First-principles data

formula & space group & functional & result \\
\hline
Al3Lu4N7 & R3m & HSE06 & unit-cell volume (hexagonal axes) 470.8 Å³; number of atoms in the cell 42; volume per atom 11.21 Å³ \\
AgTeO3 & C2/m & rev-vdW-DF2 & unit-cell volume 307.2 Å³; number of atoms in the cell 20; volume per atom 15.36 Å³ \\
Ga5As2Sb3 & R-3m & PBEsol & unit-cell volume (hexagonal axes) 639.7 Å³; number of formula units Z 3 \\
GaFeGe & Fddd & r²SCAN & unit-cell volume 699.8 Å³; number of formula units Z 16 \\
ScNbNi6 & P63/mmc & MS2 & unit-cell volume 192.2 Å³; number of atoms in the cell 16; volume per atom 12.01 Å³ \\
ZrCuSiAs-type LaMnAsO & P4/nmm & r2SCAN+rVV10 & unit-cell volume 151.4 Å³; number of formula units Z 2; volume per atom 18.93 Å³ \\
PdSe & P6_3/mmc & PBEsol & unit-cell volume 71.35 Å³; number of atoms in the cell 4 \\
ordered Hf0.5Zr0.5N & P4/mmm & PET-OMAD-S (machine-learned potential) & unit-cell volume (4 atoms) 46.26 Å³; volume per atom 11.57 Å³ \\
Rb3RhH6 & Fm-3m & PBEsol & unit-cell volume (40 atoms) 639.9 Å³ \\
Cd2Zn2Se3Te & R3m & HSE06 & unit-cell volume (hexagonal axes) 660.6 Å³; number of formula units Z 3 \\
CaInGeH & P3m1 & HSE06 & unit-cell volume (Z = 1) 81.93 Å³ \\
MgSr2P2 & Cmc2_1 & r2SCAN+rVV10 & unit-cell volume (Z = 4) 533.0 Å³ \\
TiAl2O5 & P-1 & r²SCAN & unit-cell volume 324.2 Å³; number of formula units Z 4 \\
γ-AlTi & P4/mmm & r²SCAN & unit-cell volume 32.18 Å³; number of formula units Z 1 \\
MoW2Ta & Imm2 & EAM (force field) & unit-cell volume (8 atoms) 130.4 Å³ \\
PbSn3ZnNi2 & Cm & r2SCAN+rVV10 & unit-cell volume 553.8 Å³; number of formula units Z 4 \\